PBEsol gives Sb1 Sc2 Se1 in Pmmn, #59 a cell volume V (8 atoms) of 180.4 Å³. r2SCAN gives TiNbB2 in Cmcm a cell volume V (16 atoms) of 182.7 Å³ and a volume per atom of 11.42 Å³. r2SCAN+rVV10 predicts that C19H19NO in Cc, #9 has a cell volume V of 1363 Å³ and a number of formula units Z of 4. EAM (force field) gives Co1 Fe7 in I4/mmm, #139 a cell volume V (16 atoms) of 186.4 Å³. rev-vdW-DF2 predicts that ordered Sn0.75Ge0.25P in C2/m, #12 has a cell volume V (32 atoms) of 817.9 Å³. MACE-MPA-0 (machine-learned potential) gives Ca1 Sc1 Si1 in P4/nmm, #129 a cell volume V (Z = 2) of 145.4 Å³. PBE gives Be3 Cd1 S4 in P3m1, #156 a cell volume V of 135.7 Å³ and a number of formula units Z of 1. MACE-MPA-0 (machine-learned potential) gives Au8 Fe3 Mn1 Zn4 in Pm-3m, #221 a cell volume V (Z = 1) of 254.1 Å³.